{"formula": "BiAlS3", "sg": "Ama2, no. 40", "xc": "r²SCAN shifted to the HSE06 gap with spin–orbit coupling", "refractive index at long wavelengths": 2.71, "electronic permittivity": 7.33, "refractive index at 589 nm": 3.09, "birefringence at long wavelengths": 0.090, "birefringence at 589 nm": 0.149, "onset of direct absorption at 1 per μm [eV]": 2.36}
{"formula": "CuMg31O32", "sg": "Pm-3m, no. 221", "xc": "r²SCAN shifted to the HSE06 gap", "refractive index at long wavelengths": 1.65, "electronic permittivity": 2.71, "refractive index at 589 nm": 1.66, "Abbe number": 75, "onset of direct absorption at 1 per μm [eV]": 4.95, "calculated onset above band gap [eV]": 1.60}
{"formula": "KPbBr3", "sg": "R3c, no. 161", "xc": "r²SCAN+rVV10 shifted to the HSE06 gap", "refractive index at long wavelengths": 1.99, "electronic permittivity": 3.95, "refractive index at 589 nm": 2.09, "birefringence at long wavelengths": 0.021, "birefringence at 589 nm": 0.024, "Abbe number": 12}
{"formula": "Na6SbP", "sg": "P-6m2, no. 187", "xc": "r²SCAN+rVV10 shifted to the HSE06 gap", "refractive index at long wavelengths": 2.69, "electronic permittivity": 7.22, "refractive index at 589 nm": 3.18, "birefringence at long wavelengths": 0.039, "birefringence at 589 nm": 0.170, "onset of direct absorption at 1 per μm [eV]": 1.03}
{"formula": "Ba3Sc2Bi4", "sg": "C2/m, no. 12", "xc": "r²SCAN shifted to the HSE06 gap with spin–orbit coupling", "refractive index at long wavelengths": 3.53, "electronic permittivity": 12.4, "refractive index at 589 nm": 3.30, "birefringence at long wavelengths": 0.414, "birefringence at 589 nm": 0.550, "onset of direct absorption at 1 per μm [eV]": 0.81}
{"formula": "HfGeSe6", "sg": "C2/m, no. 12", "xc": "r²SCAN+rVV10 shifted to the HSE06 gap", "refractive index at long wavelengths": 3.77, "electronic permittivity": 14.2, "refractive index at 589 nm": 3.90, "birefringence at long wavelengths": 1.323, "birefringence at 589 nm": 1.243, "onset of direct absorption at 1 per μm [eV]": 0.79}
{"formula": "C14H13N3O2", "sg": "P-1, no. 2", "xc": "r²SCAN+rVV10 shifted to the HSE06 gap", "refractive index at long wavelengths": 1.74, "electronic permittivity": 3.01, "refractive index at 589 nm": 1.78, "birefringence at long wavelengths": 0.217, "birefringence at 589 nm": 0.231, "Abbe number": 26}
{"formula": "KAgCl2", "sg": "P2_1/c, no. 14", "xc": "r²SCAN+rVV10 shifted to the HSE06 gap", "refractive index at long wavelengths": 1.77, "electronic permittivity": 3.15, "refractive index at 589 nm": 1.81, "birefringence at long wavelengths": 0.057, "birefringence at 589 nm": 0.063, "Abbe number": 30}
{"formula": "Rb2Sn2O3", "sg": "R-3m, no. 166", "xc": "r²SCAN shifted to the HSE06 gap", "refractive index at long wavelengths": 2.09, "electronic permittivity": 4.36, "refractive index at 589 nm": 2.31, "birefringence at long wavelengths": 0.141, "birefringence at 589 nm": 0.253, "onset of direct absorption at 1 per μm [eV]": 1.76}
{"formula": "Rb2TlAsF6", "sg": "R3", "xc": "r²SCAN shifted to the HSE06 gap", "refractive index at long wavelengths": 1.62, "electronic permittivity": 2.64, "refractive index at 589 nm": 1.65, "birefringence at long wavelengths": 0.030, "birefringence at 589 nm": 0.035, "Abbe number": 33}
{"formula": "C30H22", "sg": "P-1, no. 2", "xc": "r²SCAN+rVV10 shifted to the HSE06 gap", "refractive index at long wavelengths": 1.84, "electronic permittivity": 3.38, "refractive index at 589 nm": 1.91, "birefringence at long wavelengths": 0.297, "birefringence at 589 nm": 0.347, "Abbe number": 16}
{"formula": "C14H11N3O4", "sg": "P2_1, no. 4", "xc": "r²SCAN+rVV10 shifted to the HSE06 gap", "refractive index at long wavelengths": 1.83, "electronic permittivity": 3.33, "refractive index at 589 nm": 1.89, "birefringence at long wavelengths": 0.393, "birefringence at 589 nm": 0.444, "Abbe number": 16}
{"formula": "RbCrSnS4", "sg": "Pm, no. 6", "xc": "r²SCAN+rVV10 shifted to the HSE06 gap", "refractive index at long wavelengths": 2.40, "electronic permittivity": 5.77, "refractive index at 589 nm": 2.61, "birefringence at long wavelengths": 0.270, "birefringence at 589 nm": 0.408, "onset of direct absorption at 1 per μm [eV]": 2.59}
{"formula": "Sr2FeRuO6", "sg": "C2/m", "xc": "r²SCAN+U shifted to the HSE06 gap", "refractive index at long wavelengths": 2.47, "electronic permittivity": 6.12, "refractive index at 589 nm": 2.73, "birefringence at long wavelengths": 0.039, "birefringence at 589 nm": 0.110, "onset of direct absorption at 1 per μm [eV]": 2.49}
{"formula": "C24H26Co", "sg": "P-1", "xc": "r²SCAN+rVV10 shifted to the HSE06 gap", "refractive index at long wavelengths": 1.82, "electronic permittivity": 3.30, "refractive index at 589 nm": 1.90, "birefringence at long wavelengths": 0.246, "birefringence at 589 nm": 0.323, "onset of direct absorption at 1 per μm [eV]": 2.66}
{"formula": "Cs3DyEr2Te6", "sg": "C2/m, no. 12", "xc": "r²SCAN+rVV10 shifted to the HSE06 gap", "refractive index at long wavelengths": 2.47, "electronic permittivity": 6.10, "refractive index at 589 nm": 2.74, "birefringence at long wavelengths": 0.104, "birefringence at 589 nm": 0.190, "onset of direct absorption at 1 per μm [eV]": 2.85}
{"formula": "KBeAmF6", "sg": "P21/m", "xc": "r²SCAN shifted to the HSE06 gap", "refractive index at long wavelengths": 1.47, "electronic permittivity": 2.15, "refractive index at 589 nm": 1.47, "birefringence at long wavelengths": 0.013, "birefringence at 589 nm": 0.013, "Abbe number": 100}
{"formula": "Zn(H2PO4)2·2H2O", "sg": "P2_1/c, no. 14", "xc": "r²SCAN+rVV10 shifted to the HSE06 gap", "refractive index at long wavelengths": 1.57, "electronic permittivity": 2.45, "refractive index at 589 nm": 1.57, "birefringence at long wavelengths": 0.048, "birefringence at 589 nm": 0.049, "Abbe number": 88}
{"formula": "MoSI", "sg": "F-43m, no. 216", "xc": "r²SCAN shifted to the HSE06 gap", "refractive index at long wavelengths": 3.02, "electronic permittivity": 9.10, "refractive index at 589 nm": 3.54, "onset of direct absorption at 1 per μm [eV]": 2.12, "calculated onset above band gap [eV]": 0.41, "onset of direct absorption at 10 per μm [eV]": 2.45}
{"formula": "LiAgMgF4", "sg": "Imma, no. 74", "xc": "r²SCAN shifted to the HSE06 gap", "refractive index at long wavelengths": 1.49, "electronic permittivity": 2.21, "refractive index at 589 nm": 1.50, "birefringence at long wavelengths": 0.021, "birefringence at 589 nm": 0.023, "Abbe number": 59}
{"formula": "Rb2Na2TeSe", "sg": "P4mm, no. 99", "xc": "r²SCAN+rVV10 shifted to the HSE06 gap", "refractive index at long wavelengths": 1.99, "electronic permittivity": 3.94, "refractive index at 589 nm": 2.10, "birefringence at long wavelengths": 0.027, "birefringence at 589 nm": 0.032, "Abbe number": 10}
{"formula": "SrPb2Br6", "sg": "C2/m, no. 12", "xc": "r²SCAN+rVV10 shifted to the HSE06 gap", "refractive index at long wavelengths": 2.06, "electronic permittivity": 4.24, "refractive index at 589 nm": 2.14, "birefringence at long wavelengths": 0.039, "birefringence at 589 nm": 0.043, "Abbe number": 18}
{"formula": "La2SiBr2", "sg": "P-3m1, no. 164", "xc": "r²SCAN+rVV10 shifted to the HSE06 gap", "refractive index at long wavelengths": 3.39, "electronic permittivity": 11.5, "refractive index at 589 nm": 2.42, "birefringence at long wavelengths": 0.907, "birefringence at 589 nm": 0.983, "onset of direct absorption at 1 per μm [eV]": 0.73}
{"formula": "Ca2SF2", "sg": "P-3m1, no. 164", "xc": "r²SCAN shifted to the HSE06 gap", "refractive index at long wavelengths": 1.80, "electronic permittivity": 3.26, "refractive index at 589 nm": 1.84, "birefringence at long wavelengths": 0.003, "birefringence at 589 nm": 0.002, "Abbe number": 31}